Ba3CaSn2O6 [P-3m1] | DFT-r2SCAN | energy above the ground-state hull 0.0 meV/atom | atomization energy per atom 5.18 eV per atom | mass per unit volume 5.70 g cm⁻³ | ΔEf with SOC -2.536 eV per atom